DFT results

[r2SCAN] HfZrTiNiPd3As4 in Pm, #6: principal component of the electric field gradient at the nickel site = 0.92 ×10²¹ V/m², quadrupole asymmetry parameter for nickel = 0.49, absolute value of eQV_zz/h at the nickel nucleus = 3.60 MHz, frequency of the uppermost Ni NQR line = 1.87 MHz